DFT results

AuZr2S4 (Fd-3m) by DFT (r2SCAN) → states at the Fermi level 0.47 per eV per atom
Yb2O2S (P-3m1) by DFT (r2SCAN) → bulk over shear modulus 1.77, longitudinal sound speed 5.05 km/s, transverse sound speed 2.87 km/s, mean sound speed 3.19 km/s, Debye temperature 380 K, minimum lattice thermal conductivity 0.96 W/(m K)
IrSbTe (P2_1/c) by DFT-PBEsol (remark: doubtful: two programs disagree under PBEsol) → formation energy -0.42 eV per atom
C8H6BrCl3O (P-1) by r²SCAN+rVV10 → formation energy -0.17 eV per atom
CsLuS2 (R-3m) by r²SCAN+rVV10 → percent change of axes for 1 percent of volume (a) 0.36, percent change of axes for 1 percent of volume (c) 0.29
ordered WSe1.25Te0.75 (P3m1) by rev-vdW-DF2 → formation energy -0.34 eV per atom
Th2Al2Se (R-3m) by r²SCAN+rVV10 → wavelength (dip in reflectance) 500 nm, reflectance (dip in reflectance) 44 %
Y2MgRu2 (P4/mbm) by DFT (r2SCAN) → mean Bader charge (Y) 1.53 e, mean Bader charge (Mg) 1.38 e, mean Bader charge (Ru) -2.22 e
LaMg2NbN4 (Pmn2_1), (230) facet, outermost layer a half layer of La2Mg4Nb2N6, subsurface N by DFT (r2SCAN) → outer atoms move out from slab middle (N) -0.09 Å, outer atoms move out from slab middle (Nb) -0.01 Å, outer atoms move out from slab middle (Mg) -0.28 Å, outer atoms move out from slab middle (La) 0.11 Å
Ca2CeThN4 (P2/m) by r²SCAN shifted to the HSE06 gap → theoretical onset above band gap 0.01 eV, onset of direct absorption at 10 per μm 2.49 eV, direct absorption at 589 nm 0.00 per μm, efficiency of an ideal solar cell 0.5 μm thick by direct absorption 18.1 %
chalcopyrite TlCuSe2 by DFT (r2SCAN) → field gradient Vzz (Tl) 2.84 ×10²¹ V/m², field gradient's asymmetry (Tl) 0.00, field gradient Vzz (Cu) 0.08 ×10²¹ V/m², field gradient's asymmetry (Cu) 0.00, quadrupole coupling size (Cu) 0.451 MHz, highest NQR line (Cu) 0.226 MHz
NiCo2SiO4 (Cm), at 600 K by r²SCAN+U → median free path (heat carriers) 14 nm, median speed (heat carriers) 2.9 km/s, median lifetime (heat carriers) 4.2 ps
MgZnO2 (R-3m), electrons by r²SCAN with spin–orbit coupling → highest power factor over relaxation time (300 K) 2.3 ×10¹⁰ W/(m K² s), highest power factor over relaxation time (600 K) 6.3 ×10¹⁰ W/(m K² s), highest power factor over relaxation time (900 K) 11 ×10¹⁰ W/(m K² s)
Mg2TiPd3 (P4/mmm) by DFT (r2SCAN) → unscreened plasma energy of free electrons 4.94 eV, lowest plasmon 11.95 eV, plasmonic quality −ε1/ε2 at 633 nm 0.32, sunlight absorbed by an opaque piece 37 %, daylight through a 10 nm film 31 %, width of hyperbolic range 0.00 eV
AgNO3 (R-3c) by DFT (r2SCAN) → energy above hull 8 meV/atom, cohesive energy 3.53 eV/atom, density 4.31 g/cm³; vs observed: AgNO3 (Pbca): density 4.352 g/cm³ (given as specific gravity)
Sr2MnO3 (C2/m) by OFR2 → density of states within about 0.4 eV of the Fermi level 0.126 states/eV per atom, spin polarisation near the Fermi level -1.25 %, largest spin moment on one atom 3.203 μB
Cd2UO5 (C2/c) by DFT (r2SCAN) → mean phonon frequency (Cd) 119 cm-1, mean phonon frequency (U) 157 cm-1, mean phonon frequency (O) 369 cm-1
Zr8FeRh3 (C222) by DFT (r2SCAN) → magnetisation 0.11 T, spin polarisation at Fermi level 0.0 %
Ge2SiO6 (C2/c), electrons by r²SCAN with spin–orbit coupling → highest power factor over relaxation time (300 K) 2.9 ×10¹⁰ W/(m K² s), highest power factor over relaxation time (600 K) 8.1 ×10¹⁰ W/(m K² s), highest power factor over relaxation time (900 K) 14 ×10¹⁰ W/(m K² s)
Rb2CeTeO6 (Fm-3m) by DFT (r2SCAN) → electrons per atom (filled shells, Rb 4p) 5.9, band centre from the valence band top (filled shells, Rb 4p) -8.38 eV, electrons per atom (filled shells, Ce 5d) 1.5, band centre from the valence band top (filled shells, Ce 5d) -2.91 eV, electrons per atom (filled shells, Ce 4f) 0.9, band centre from the valence band top (filled shells, Ce 4f) -1.43 eV
Pd2TiIn (Fm-3m) by r²SCAN+rVV10 → magnetic moment 0.00 μB per atom
ordered CdS0.25Te0.75 (Amm2) by DFT (r2SCAN) → lowest optical phonon at the zone centre (negative if imaginary) 27.70 cm⁻¹, mean lattice thermal conductivity at 300 K 3.880 W/(m K), mean lattice thermal conductivity at 300 K with a single isotope of each element 3.932 W/(m K)
MgHCl (P6_3/mmc), +1.5% biaxial strain in the (11-20) plane by DFT (LDA) → hole mass (harmonic mean over directions) 0.733 m_e
OsPtAg (R-3m) by DFT (r2SCAN) → volume 15.4 Å³ per atom
YBiO3 (Pnma), Sn on Bi's site by hybrid DFT (HSE06) → transition level above valence band (+1/-1) 2.01 eV, transition level below conduction band (+1/-1) 1.93 eV
La2Pt8Cu2Al3Ga (Pm) by DFT (r2SCAN) → theoretical band gap 0.00 eV
amorphous Zr2Al2O7, In on Al's site, mean over sites by hybrid DFT (HSE06) (remark: this method missed its lab check; a learned potential made the glass) → vertical level above valence band (charge -1 to 0) 2.85 eV, vertical level below conduction band (charge -1 to 0) 2.34 eV, vertical level above valence band (charge -2 to -1) 2.25 eV, vertical level below conduction band (charge -2 to -1) 3.03 eV
Sr2PdAu3Al4 (P-4m2) by DFT (r2SCAN) → interband ε2 (3 eV) 6.2, interband ε2 (5 eV) 5.2
ordered ScSe0.8S0.2 (I4/m) by DFT (r2SCAN) → interband ε2 (3 eV) 1.4, interband ε2 (5 eV) 7.7
ordered Ga0.2Al0.8As (R3m) by DFT (r2SCAN) → lattice constant a 4.014 Å, lattice constant c 49.15 Å, density 4.012 g/cm³, mean distance to the nearest neighbour 2.457 Å
MgGa2P2 (P6_3/mmc) by DFT (r2SCAN) → permittivity at 633 nm (ε1) 16, permittivity at 633 nm (ε2) 1.3
RaBiBS4 (C2/m) by r²SCAN+rVV10 → formation energy -1.10 eV per atom